Compound, Space group, Method, Cell volume V [Å³], Number of atoms in the cell
BiNbSe, C2/m, DFT-r2SCAN, 288.8, 12